First-principles data

Q: What does r²SCAN+rVV10 give for Cs3MgBr6 (cesium magnesium bromide) (space group Cmc21, No. 36)?
A: The plasma frequency is 2.02 eV, the rms Fermi velocity is 12.0 ×10⁵ m/s, the resistivity times mean free path is 144 ×10⁻¹⁶ Ω m², the lowest plasma frequency is 0.01 eV, the highest plasma frequency is 3.49 eV and the resistivity times mean free path along best axis is 48.1 ×10⁻¹⁶ Ω m².

Q: What does r2SCAN meta-GGA give for the V-Fe-Ni compound VFe5Ni6 (space group C2/m, No. 12)?
A: The plasma frequency is 4.22 eV, the rms Fermi velocity is 3.77 ×10⁵ m/s, the resistivity times mean free path is 11.7 ×10⁻¹⁶ Ω m², the lowest plasma frequency is 3.84 eV, the highest plasma frequency is 4.43 eV and the resistivity times mean free path along best axis is 10.3 ×10⁻¹⁶ Ω m².

Task: estimate the r2SCAN meta-GGA result for SrCuSi2 (strontium copper silicide) (space group Pnma, No. 62).
Answer: plasma frequency 3.10 eV, rms Fermi velocity 4.87 ×10⁵ m/s, resistivity times mean free path 26.1 ×10⁻¹⁶ Ω m², lowest plasma frequency 2.04 eV, highest plasma frequency 4.38 eV and resistivity times mean free path along best axis 13.6 ×10⁻¹⁶ Ω m²

Task: estimate the r2SCAN meta-GGA result for Ca2MgNi3As4 (calcium magnesium nickel arsenide) (space group P-4m2, No. 115).
Answer: plasma frequency 3.36 eV, rms Fermi velocity 4.73 ×10⁵ m/s, resistivity times mean free path 21.2 ×10⁻¹⁶ Ω m², lowest plasma frequency 2.20 eV, highest plasma frequency 3.80 eV and resistivity times mean free path along best axis 16.7 ×10⁻¹⁶ Ω m²

Q: What does r2SCAN meta-GGA give for the Ti-V-Bi compound Ti4VBi2 (space group I4/mcm, No. 140)?
A: The plasma frequency is 2.06 eV, the rms Fermi velocity is 1.98 ×10⁵ m/s, the resistivity times mean free path is 28.3 ×10⁻¹⁶ Ω m², the lowest plasma frequency is 1.62 eV, the highest plasma frequency is 2.74 eV and the resistivity times mean free path along best axis is 14.2 ×10⁻¹⁶ Ω m².

Task: estimate the r2SCAN meta-GGA result for C15 NaPt2.
Answer: plasma frequency 5.59 eV, rms Fermi velocity 7.74 ×10⁵ m/s and resistivity times mean free path 13.0 ×10⁻¹⁶ Ω m²

Q: What does r2SCAN meta-GGA give for the Sr-Ni-Zn-Ga compound Sr2NiZn4Ga3 (space group P-4m2, No. 115)?
A: The plasma frequency is 4.74 eV, the rms Fermi velocity is 6.55 ×10⁵ m/s, the resistivity times mean free path is 14.8 ×10⁻¹⁶ Ω m², the lowest plasma frequency is 3.39 eV, the highest plasma frequency is 5.28 eV and the resistivity times mean free path along best axis is 11.8 ×10⁻¹⁶ Ω m².

Q: What does r2SCAN meta-GGA give for the Ta-Pt-Ga compound TaPtGa (space group P63/mmc, No. 194)?
A: The plasma frequency is 5.42 eV, the rms Fermi velocity is 5.37 ×10⁵ m/s, the resistivity times mean free path is 9.43 ×10⁻¹⁶ Ω m², the lowest plasma frequency is 3.96 eV, the highest plasma frequency is 7.52 eV and the resistivity times mean free path along best axis is 4.83 ×10⁻¹⁶ Ω m².

Task: estimate the r2SCAN meta-GGA result for the Y-Cu-Al compound YCuAl2 (space group Cmcm, No. 63).
Answer: plasma frequency 5.22 eV, rms Fermi velocity 6.39 ×10⁵ m/s, resistivity times mean free path 12.0 ×10⁻¹⁶ Ω m², lowest plasma frequency 4.34 eV, highest plasma frequency 5.89 eV and resistivity times mean free path along best axis 9.32 ×10⁻¹⁶ Ω m²

Task: estimate the r2SCAN meta-GGA result for the Mg-Zr compound Mg4Zr5 (space group I4/mmm, No. 139).
Answer: plasma frequency 2.32 eV, rms Fermi velocity 2.44 ×10⁵ m/s, resistivity times mean free path 24.0 ×10⁻¹⁶ Ω m², lowest plasma frequency 2.12 eV, highest plasma frequency 2.68 eV and resistivity times mean free path along best axis 18.6 ×10⁻¹⁶ Ω m²

Task: estimate the r²SCAN+rVV10 result for Au2SbTe2 (space group P-3m1, No. 164).
Answer: plasma frequency 5.22 eV, rms Fermi velocity 6.97 ×10⁵ m/s, resistivity times mean free path 13.2 ×10⁻¹⁶ Ω m², lowest plasma frequency 5.20 eV, highest plasma frequency 5.27 eV and resistivity times mean free path along best axis 13.2 ×10⁻¹⁶ Ω m²

Q: What does r2SCAN meta-GGA give for the Ca-Rh-Al compound Ca2Rh2Al (space group Immm, No. 71)?
A: The plasma frequency is 4.71 eV, the rms Fermi velocity is 6.38 ×10⁵ m/s, the resistivity times mean free path is 14.8 ×10⁻¹⁶ Ω m², the lowest plasma frequency is 3.52 eV, the highest plasma frequency is 5.78 eV and the resistivity times mean free path along best axis is 10.8 ×10⁻¹⁶ Ω m².

Q: What does r²SCAN+rVV10 give for AuTlSb (gold thallium antimonide) (space group Pna21, No. 33)?
A: The plasma frequency is 2.09 eV, the rms Fermi velocity is 5.26 ×10⁵ m/s, the resistivity times mean free path is 62.5 ×10⁻¹⁶ Ω m², the lowest plasma frequency is 1.72 eV, the highest plasma frequency is 2.56 eV and the resistivity times mean free path along best axis is 43.9 ×10⁻¹⁶ Ω m².

Q: What does r2SCAN meta-GGA give for the Rh-Ir compound RhIr3 (space group Cmmm, No. 65)?
A: The plasma frequency is 9.70 eV, the rms Fermi velocity is 7.16 ×10⁵ m/s, the resistivity times mean free path is 3.93 ×10⁻¹⁶ Ω m², the lowest plasma frequency is 9.54 eV, the highest plasma frequency is 9.95 eV and the resistivity times mean free path along best axis is 3.71 ×10⁻¹⁶ Ω m².

Task: estimate the r2SCAN meta-GGA result for La10Ga3Sb3 (lanthanum gallium antimonide) (space group P-62m, No. 189).
Answer: plasma frequency 1.39 eV, rms Fermi velocity 1.70 ×10⁵ m/s, resistivity times mean free path 47.8 ×10⁻¹⁶ Ω m², lowest plasma frequency 1.14 eV, highest plasma frequency 1.80 eV and resistivity times mean free path along best axis 29.3 ×10⁻¹⁶ Ω m²

Q: What does r2SCAN meta-GGA give for Sc4Mg3Al (space group R-3m)?
A: The plasma frequency is 3.03 eV, the rms Fermi velocity is 2.92 ×10⁵ m/s, the resistivity times mean free path is 16.7 ×10⁻¹⁶ Ω m², the lowest plasma frequency is 2.88 eV, the highest plasma frequency is 3.10 eV and the resistivity times mean free path along best axis is 15.7 ×10⁻¹⁶ Ω m².

Task: estimate the r2SCAN meta-GGA result for La3Pd7P4 (lanthanum palladium phosphide) (space group C2/m, No. 12).
Answer: plasma frequency 2.48 eV, rms Fermi velocity 3.69 ×10⁵ m/s, resistivity times mean free path 33.1 ×10⁻¹⁶ Ω m², lowest plasma frequency 1.87 eV, highest plasma frequency 3.22 eV and resistivity times mean free path along best axis 21.2 ×10⁻¹⁶ Ω m²

Q: What does r2SCAN meta-GGA give for the Ba-Ca-Ga compound Ba3CaGa3 (space group P63/mmc, No. 194)?
A: The plasma frequency is 1.82 eV, the rms Fermi velocity is 2.68 ×10⁵ m/s, the resistivity times mean free path is 42.1 ×10⁻¹⁶ Ω m², the lowest plasma frequency is 1.66 eV, the highest plasma frequency is 1.89 eV and the resistivity times mean free path along best axis is 38.4 ×10⁻¹⁶ Ω m².

Q: What does r2SCAN meta-GGA give for Hf3CAs (space group Cmcm, No. 63)?
A: The plasma frequency is 3.32 eV, the rms Fermi velocity is 4.44 ×10⁵ m/s, the resistivity times mean free path is 20.9 ×10⁻¹⁶ Ω m², the lowest plasma frequency is 2.75 eV, the highest plasma frequency is 4.17 eV and the resistivity times mean free path along best axis is 13.5 ×10⁻¹⁶ Ω m².

Q: What does r2SCAN meta-GGA give for the Ti-Mn-In compound Ti6Mn5In (space group Immm, No. 71)?
A: The plasma frequency is 3.62 eV, the rms Fermi velocity is 2.90 ×10⁵ m/s, the resistivity times mean free path is 13.2 ×10⁻¹⁶ Ω m², the lowest plasma frequency is 3.22 eV, the highest plasma frequency is 3.97 eV and the resistivity times mean free path along best axis is 12.2 ×10⁻¹⁶ Ω m².

Q: What does r2SCAN meta-GGA give for the Pu-Rh compound PuRh3 (space group Pm-3m, No. 221)?
A: The plasma frequency is 5.53 eV, the rms Fermi velocity is 4.90 ×10⁵ m/s and the resistivity times mean free path is 8.20 ×10⁻¹⁶ Ω m².

Q: What does r2SCAN meta-GGA give for the Au-Ga-Sn compound Au2GaSn (space group Pmmn, No. 59)?
A: The plasma frequency is 6.54 eV, the rms Fermi velocity is 10.7 ×10⁵ m/s, the resistivity times mean free path is 13.0 ×10⁻¹⁶ Ω m², the lowest plasma frequency is 5.98 eV, the highest plasma frequency is 6.90 eV and the resistivity times mean free path along best axis is 11.6 ×10⁻¹⁶ Ω m².

Task: estimate the r2SCAN meta-GGA result for the Y-Co compound Y5Co4 (space group C2/m, No. 12).
Answer: plasma frequency 1.32 eV, rms Fermi velocity 1.69 ×10⁵ m/s, resistivity times mean free path 53.0 ×10⁻¹⁶ Ω m², lowest plasma frequency 1.18 eV, highest plasma frequency 1.52 eV and resistivity times mean free path along best axis 44.4 ×10⁻¹⁶ Ω m²

Task: estimate the r2SCAN meta-GGA result for the Fe-Zn compound Fe2Zn11 (space group I-43m, No. 217).
Answer: plasma frequency 3.70 eV, rms Fermi velocity 4.11 ×10⁵ m/s, resistivity times mean free path 28.0 ×10⁻¹⁶ Ω m² and spin polarisation of current 86 %